Calculated properties

Within HSE, an iridium substitutional on germanium in amorphous Ge₃₃.₃₃O₆₆.₆₇ (avg. over sites) (remark: this method failed its lab check; a learned potential made the glass) is found to have a donor level (0/1+) above Ev of 2.29 eV, a donor level (0/1+) below Ec of 2.94 eV, an acceptor level (1-/0) above Ev of 3.84 eV, an acceptor level (1-/0) below Ec of 1.39 eV, a double acceptor level (2-/1-) above Ev of 4.68 eV and a double acceptor level (2-/1-) below Ec of 0.54 eV.

Within HSE, tetragonal intermetallic ScZr₃Ga₂ in P4̄m2 (remark: doubtful: it includes the strain energy of another functional's geometry) is found to have an enthalpy of formation of -0.44 eV per atom.

Within r²SCAN, triclinic silver palladium iridium fluoride Ag₂PdIrF₈ in P1̄ is found to have a largest local spin moment inside an integration sphere of 0.46 μB.

monoclinic CsAgPSe₃ in P2₁/c was studied in r²SCAN + spin-orbit coupling, where its spin-orbit-induced spin splitting in the valence band equals 0.00 meV, its coefficient α of the SOC-induced valence-band spin splitting equals 0.00 eV Å, its spin-splitting energy ΔE (CB) equals 0.00 meV and its conduction band spin splitting parameter αc equals 0.00 eV Å.

Ga35VN36 in P3m1 was studied in r²SCAN (remark: the magnetic order is undecided), where its maximum atomic magnetic moment μ_max equals 1.47 μB, its saturation magnetic polarisation Js equals 0.03 T and its ferromagnetic stabilization energy relative to the lowest competing magnetic order equals 0.0 meV per magnetic atom.

Within r²SCAN+U+rVV10, tetragonal iron gold bromide FeAuBr₄ in P4̄2c is found to have an enthalpy of formation of -0.36 eV per atom.

trigonal FeGa₂S₄ was studied in rVV10, where its calculated lowest direct band-gap energy E_dir equals 0.932 eV.

Within r²SCAN+rVV10, rhombohedral lanthanum scandium telluride La₄ScTe₅ in R3̄m is found to have an electronic density of states at the Fermi level N(EF) of 0.69 per eV per atom.